Calculated properties

Formula  Symmetry  Theory  HSE06 gap pressure coefficient ∂Eg/∂p [meV per GPa]
AlAs2Na3  Ibam, no. 72  HSE06, on r2SCAN's cells  175.0